DFT results

When the Nb 3d core level of tetragonal Nb5Ge3 (reference: niobium, in space group 229) is calculated with DFT-r2SCAN, the electron binding energy with the Fermi level taken as zero is 203.38 eV, the ΔBE is 1.08 eV, the initial-state core-level shift is 1.11 eV and the final-state part of the XPS binding energy shift is -0.03 eV.
When the Fe 2p core level of ZrFe2Si2 in I4/mmm (reference: LaFePO, in space group 129) is calculated with DFT-r2SCAN, the electron binding energy with the Fermi level taken as zero is 707.31 eV, the ΔBE is 0.51 eV, the initial-state core-level shift is 0.64 eV and the final-state part of the XPS binding energy shift is -0.13 eV.
We ran DFT-r2SCAN on the Au 4f core level of CaAu2Ge2 in I4/mmm (reference: gold, in space group 225) and found that its electron binding energy with the Fermi level taken as zero is 84.82 eV, its ΔBE is 0.82 eV, its initial-state core-level shift is 0.74 eV and its final-state part of the XPS binding energy shift is 0.08 eV.
When the Ga 2p core level of D022 HfGa3 in I4/mmm, no. 139 (reference: gallium, in space group 64) is calculated with DFT-r2SCAN, the electron binding energy with the Fermi level taken as zero is 1116.23 eV, the ΔBE is -0.17 eV, the initial-state core-level shift is -0.28 eV and the final-state part of the XPS binding energy shift is 0.11 eV.
We ran DFT-HSE06 on the Al 2p3/2 core level of KHg2-type SrAl2 and found that its electron binding energy with the Fermi level taken as zero is 72.68 eV.
We ran DFT-r2SCAN on the Ge 3d core level of manganese germanide (Mn2Ge) in P63/mmc, no. 194 (reference: germanium, in space group 227) and found that its electron binding energy with the Fermi level taken as zero is 28.90 eV, its ΔBE is -0.46 eV, its initial-state core-level shift is -0.10 eV and its final-state part of the XPS binding energy shift is -0.36 eV.
When the Ru 3d core level of Ta-Ru compound TaRu3 in P-6m2, no. 187 (reference: ruthenium, in space group 194) is calculated with DFT-r2SCAN, the electron binding energy with the Fermi level taken as zero is 279.88 eV, the ΔBE is -0.12 eV, the initial-state core-level shift is -0.10 eV and the final-state part of the XPS binding energy shift is -0.02 eV.
We ran DFT-r2SCAN on the Ge 3d core level of yttrium rhodium germanide (YRh2Ge2) in I4/mmm, no. 139 (reference: germanium, in space group 227) and found that its electron binding energy with the Fermi level taken as zero is 28.80 eV, its ΔBE is -0.56 eV, its initial-state core-level shift is -0.24 eV and its final-state part of the XPS binding energy shift is -0.32 eV.
We ran DFT-r2SCAN on the Ti 2p core level of titanium carbide (Ti8C5) in R-3m, no. 166 (reference: titanium, in space group 194) and found that its electron binding energy with the Fermi level taken as zero is 453.89 eV, its ΔBE is 0.09 eV, its initial-state core-level shift is -0.19 eV and its final-state part of the XPS binding energy shift is 0.27 eV.
We ran DFT-r2SCAN on the Ni 2p core level of Ca2Ni7 in R-3m (reference: NiAl, in space group 221) and found that its electron binding energy with the Fermi level taken as zero is 852.06 eV, its ΔBE is -0.74 eV, its initial-state core-level shift is -0.30 eV and its final-state part of the XPS binding energy shift is -0.45 eV.
We ran DFT-HSE06 on the Re 4f7/2 core level of NbReSi in P-62m and found that its electron binding energy with the Fermi level taken as zero is 40.36 eV.
When the Al 2p3/2 core level of Mg-Al compound Mg6Al7 in R-3m, no. 166 is calculated with DFT-HSE06, the electron binding energy with the Fermi level taken as zero is 72.55 eV.
We ran DFT-r2SCAN on the Al 2p core level of titanium aluminum carbide (Ti3AlC4) in Pm-3m, no. 221 (reference: aluminium, in space group 225) and found that its electron binding energy with the Fermi level taken as zero is 72.25 eV, its ΔBE is -0.45 eV, its initial-state core-level shift is -1.16 eV and its final-state part of the XPS binding energy shift is 0.71 eV.
We ran DFT-HSE06 on the Ba 3d5/2 core level of Ba-Mg compound BaMg2 in P63/mmc, no. 194 and found that its electron binding energy with the Fermi level taken as zero is 776.21 eV.